Simulation summary

* rhombohedral HfNb2C2 in R-3m, no. 166, elements: metals: r2SCAN energy of the cheapest swap of two unlike atoms 0.31 eV
* Heusler Rh2MnSn in Fm-3m: r2SCAN energy of the cheapest swap of two unlike atoms 1.26 eV
* orthorhombic ScMnP in Pnma, no. 62, elements: metals: r2SCAN energy of the cheapest swap of two unlike atoms 2.04 eV